r2SCAN run on BiAuAs (space group P3m1) finished: cell volume (3 atoms) = 70.73 Å³
PBE run on In2AsSb (space group P-4m2) finished: cell volume = 132.2 Å³, number of atoms in the cell = 4
PBEsol run on BiNiRhLi (space group F4̄3m) finished: cell volume (16 atoms) = 239.0 Å³
optB86b-vdW run on Sn3Se4 (space group R-3m) finished: cell volume (hexagonal axes) = 560.1 Å³, number of atoms in the cell = 21
r2SCAN run on Nb₂TaN₃ (space group P6₃mc) finished: cell volume = 156.9 Å³, number of atoms in the cell = 12, volume per atom = 13.07 Å³
PBEsol run on ULi₂Te₃ (space group C2/m) finished: cell volume (24 atoms) = 637.8 Å³
r2SCAN run on GaPd₆Ge (space group P4/mmm) finished: cell volume (8 atoms) = 117.8 Å³
PBE+D3(BJ) run on InS (space group P63/mmc) finished: cell volume = 210.8 Å³, number of formula units Z = 4
PBEsol run on In₃AsSb₂ (space group P3m1) finished: cell volume (Z = 1) = 194.9 Å³
r2SCAN run on InZr3N2 (space group P63/mmc) finished: cell volume (Z = 2) = 187.3 Å³
r2SCAN run on Y₃La₂ (space group Pnma) finished: cell volume (20 atoms) = 709.2 Å³
SevenNet-0+D3(BJ) (machine-learned potential) run on In2SeS (space group P-6m2) finished: cell volume (8 atoms) = 221.7 Å³
vdW-DF-cx run on monoclinic GaTlSe₂ (remark: it relaxed far from the starting structure) finished: cell volume = 1750 Å³, number of atoms in the cell = 64
r2SCANh run on Pb2O3 (space group P21/c) finished: cell volume (Z = 4) = 309.6 Å³, volume per atom = 15.48 Å³
LDA run on Al₄Ga₂P₃As₃ (space group P3m1) finished: cell volume = 254.3 Å³, number of formula units Z = 1
HSEsol run on CoSnCl4F2 (space group P-1) finished: cell volume (8 atoms) = 162.4 Å³
MACE-MPA-0 (machine-learned potential) run on Pb₃CGe₂ (space group P4̄m2) finished: cell volume = 323.7 Å³, number of atoms in the cell = 12
PBEsol run on monoclinic Ag₂CO₃ finished: cell volume = 147.9 Å³, number of formula units Z = 2
r2SCAN+D4 run on AuNa₄Br₂Cl (space group P2/m) finished: cell volume = 200.8 Å³, number of atoms in the cell = 8
PET-OMat-S+D3(BJ) (machine-learned potential) run on SnZnO2 (space group Pm) finished: cell volume (12 atoms) = 178.6 Å³
r2SCAN+rVV10 run on SrIrZn2 (space group Cm) finished: cell volume = 174.0 Å³, number of atoms in the cell = 8
r2SCAN run on Ti3C2Ge (space group P63/mmc) finished: cell volume (12 atoms) = 147.6 Å³
PBEsol run on Li₂FrAs (space group Pmmn) finished: cell volume = 213.4 Å³, number of atoms in the cell = 8
r2SCAN+U run on V₈O₉ (space group P1̄) finished: cell volume = 173.6 Å³, number of formula units Z = 1, volume per atom = 10.21 Å³
GFN1-xTB (tight binding) run on Ni₂CoSi₆ (space group Immm) finished: cell volume = 259.0 Å³, number of atoms in the cell = 18, volume per atom = 14.39 Å³
r2SCAN run on CuLa₂Ba (space group P4mm) finished: cell volume (4 atoms) = 138.4 Å³
GFN1-xTB (tight binding) run on TiSi4C5 (space group I-4) finished: cell volume (Z = 2) = 226.7 Å³, volume per atom = 11.33 Å³
PBEsol run on CaNi2AlGa (space group I-4m2) finished: cell volume = 161.9 Å³, number of atoms in the cell = 10
revTPSS run on B20 RuGe finished: cell volume (Z = 4) = 112.0 Å³
PBE run on Sn₃SSeTe (space group C2) finished: cell volume = 346.0 Å³, number of atoms in the cell = 12
r2SCAN+rVV10 run on TcHg₂NaO₄ (space group I4̄m2) finished: cell volume = 361.3 Å³, number of formula units Z = 2
PBEsol run on BeAuVO4 (space group I-4) finished: cell volume = 178.3 Å³, number of formula units Z = 2, volume per atom = 12.73 Å³